Computed values

| Formula | Space group | Theory | Result |
|---|---|---|---|
| Sc7Pd40AlSn8(001) surface | I4/mmm | DFT (r2SCAN) | specific surface energy 1.46 J/m² |
| LiZn2GaS4 | I-42m | r²SCAN+D4 | lowest zone-center optical phonon frequency (negative if imaginary) 102.3 cm^-1; direction-averaged optical dielectric constant 5.040; static refractive index n(0) averaged over directions 2.245; Δn (n_e − n_o) 0.026 |